First-principles data

## Ni2Ga (P-3m1)
DFT (r2SCAN) results
mean net atomic charge of Ni from Bader analysis: -0.19 e
mean net atomic charge of Ga from Bader analysis: 0.39 e

## Sr$_4$BiS$_2$ (Cmcm)
r2SCAN+rVV10 results
EFG V$_{zz}$ (Bi): -36.5 ×10²¹ V/m²
electric field gradient asymmetry η at the bismuth nucleus: 0.46
Bi NQCC (absolute value): 373 MHz
highest NQR transition frequency for Bi: 61.0 MHz
EFG V$_{zz}$ (S): 1.39 ×10²¹ V/m²
electric field gradient asymmetry η at the sulfur nucleus: 0.40

## orthorhombic Cu$_2$ZnSiS$_4$(010) on a trigonal Te(10$\bar{1}$0) substrate
r2SCAN+rVV10 with HSE06 band edges results
valence-band edge of Cu$_2$ZnSiS$_4$ above that of Te: -0.660 eV
conduction-band edge of Cu$_2$ZnSiS$_4$ above that of Te: 1.63 eV

## ZrScFePd (I4/mmm)
DFT (PBEsol) results
bulk modulus K: 144 GPa

## cubic BaSe(100) on an orthorhombic PtF$_4$(010) substrate
r2SCAN+rVV10 with HSE06 band edges results
valence-band edge of BaSe above that of PtF$_4$: 2.04 eV
conduction-band edge of BaSe above that of PtF$_4$: 1.40 eV

## TiNb$_7$ (P4/mmm)
SevenNet-l3i5 (machine-learned potential) results
ΔE$_f$: 0.01 eV atom⁻¹

## YRh2Al3 (P6/mmm)
DFT (r2SCAN) results
real part of the relative permittivity at 633 nm: -3.3
imaginary permittivity ε″ at 633 nm: 7.8

## Cs$_2$Ba$_3$I$_8$ (C2/m)
r2SCAN+rVV10 results
cesium 5p occupation number per atom: 6.0
centre of gravity of the occupied Cs 5p states with respect to the top of the valence band: -6.88 eV
barium 5p occupation number per atom: 6.0
centre of gravity of the occupied Ba 5p states with respect to the top of the valence band: -11.81 eV
iodine 5p occupation number per atom: 5.8
centre of gravity of the occupied I 5p states with respect to the top of the valence band: -0.65 eV

## Ta2MoAu (P4/mmm)
DFT (r2SCAN) results
ρλ figure of merit along the worst transport axis: 10.6 ×10⁻¹⁶ Ω m²

## K2BaSbF (P4/mmm)
r2SCAN+rVV10 results
hole effective mass in the ab plane: 0.23 m_0
hole effective mass along c: 3.0 m_0

## MgGa$_2$SiN$_4$ (I$\bar{4}$2m), Mg on the Ga site (MgGa)
r2SCAN with HSE06 band edges results
remark: further charges may be stable
E$_{ZPL}$ (electron capture, initial charge 0): 3.42 eV
E$_{rel}$ (e⁻ capture at q = 0): 0.58 eV
average phonon energy for electron capture in charge state 0: 74 meV
lower bound to the Huang-Rhys S factor for electron capture at a centre in charge state 0: 7.8
configuration-coordinate crossing-point barrier for electron capture by the 0 charge state: 3.45 eV
emission peak energy for radiative electron capture in charge state 0: 2.83 eV

## RuI3 (P-31m)
rVV10 results
bulk modulus K: 21 GPa

## tetragonal Ti$_5$Se$_4$(100)/cubic SrPd$_2$(110)
r2SCAN+rVV10 results
work per unit area to separate the interface into two free surfaces: 1.58 J/m2
minimum interfacial distance: 2.39 Å
contact potential difference (CPD): -0.413 eV

## BaTm2S4 (Pnma)
r2SCAN+rVV10 results
vibrational free energy F$_{vib}$ at T = 50 K: 32 meV per atom
vibrational free energy F$_{vib}$ at T = 100 K: 28 meV per atom
vibrational free energy F$_{vib}$ at T = 200 K: 10 meV per atom
vibrational free energy F$_{vib}$ at T = 298 K: -20 meV per atom
vibrational free energy F$_{vib}$ at T = 600 K: -153 meV per atom
vibrational free energy F$_{vib}$ at T = 1000 K: -388 meV per atom

## BaAu$_2$O$_2$ (I4$_1$/amd), neutral Ba self-interstitial (Ba$_{i}$), 30-atom supercell, referenced to the pure elements
r2SCAN+D3(BJ) results
ΔE$_f$: 0.08 eV

## Y5Cu2Au (I4/mcm)
DFT (r2SCAN) results
volume per atom: 24.6 Å³/atom